r2SCAN+rVV10 gives alpha-PbO2-type calcium chloride an effective electron mass in the c direction of 0.72 m_0, an electron m* (∥ b) of 1.2 m_0 and a m_e*[100] of 1.4 m_0.